Computed values

* Al(111) on PtSi(210) (MnP structure): r²SCAN+rVV10 vertical distance across the interface 1.86 Å
* Ag(111) on Li2O(110) (antifluorite structure): r²SCAN+rVV10 vertical distance across the interface 2.42 Å
* Rh(001) on LaInO3(001) (orthorhombic perovskite structure): r²SCAN+rVV10 vertical distance across the interface 1.48 Å
* CuZn(110) on Mo2C(101) (ζ-Fe2N structure): r²SCAN+rVV10 vertical distance across the interface 1.87 Å
* Pt(001) on PtSi(011) (MnP structure): r²SCAN+rVV10 vertical distance across the interface 1.37 Å
* Cr(110) on LaScO3(010) (orthorhombic perovskite structure): r²SCAN+rVV10 vertical distance across the interface 1.36 Å
* V(110) on Hf-terminated SrHfO3(101) (orthorhombic perovskite structure): r²SCAN+rVV10 vertical distance across the interface 1.54 Å
* Os(0001) on LaOCl(001) (matlockite structure): r²SCAN+rVV10 vertical distance across the interface 2.49 Å
* Ni(001) on Sc2Si2O7(110) (thortveitite structure): r²SCAN+rVV10 vertical distance across the interface 1.72 Å
* La(111) on SrO(110) (rock salt structure): r²SCAN+rVV10 vertical distance across the interface 2.59 Å
* W(110) on MgTiO3(0001) (ilmenite structure): r²SCAN+rVV10 vertical distance across the interface 1.93 Å
* NiAl(110) on Ga2O3(11−20) (corundum structure): r²SCAN+rVV10 vertical distance across the interface 1.17 Å
* CuAu(101) on HfO2(210) (polar orthorhombic hafnia structure): r²SCAN+rVV10 vertical distance across the interface 1.98 Å
* Ru(0001) on Nb2O5(110) (B-type pentoxide structure): r²SCAN+rVV10 vertical distance across the interface 2.09 Å
* Ta(110) on BaWO4(001) (scheelite structure): r²SCAN+rVV10 vertical distance across the interface 1.59 Å
* Rh(001) on AlF3(11−20) (rhombohedral trifluoride structure): r²SCAN+rVV10 vertical distance across the interface 1.93 Å
* Ag(001) on PbWO4(101) (scheelite structure): r²SCAN+rVV10 vertical distance across the interface 2.38 Å
* Au(001) on SrMoO4(001) (scheelite structure): r²SCAN+rVV10 vertical distance across the interface 2.39 Å
* Ru(0001) on In2O3(110) (bixbyite structure): r²SCAN+rVV10 vertical distance across the interface 1.53 Å